First-principles data

DFT (r2SCAN) run on Ca2Ni3Ge2 in C2/m finished: volume = 17.6 Å³ per atom
DFT (r2SCAN) run on Ca3La3Au4 in Amm2 finished: elastic constant (C44) = 4.4 GPa, elastic constant (C55) = 17.5 GPa, elastic constant (C66) = 18.8 GPa
SevenNet-l3i5 (machine-learned potential) run on SrMnSO6 in P312 finished: shear modulus (Hill average) = 46.43 GPa, Young's modulus (Hill average) = 120.6 GPa, elastic constant C11 = 211.9 GPa, elastic constant C12 = 89.41 GPa, elastic constant C13 = 51.68 GPa, elastic constant C33 = 131.1 GPa
hybrid DFT (HSE06) run on Na2ZnTiS4 in I-4 finished: calculated band gap = 2.90 eV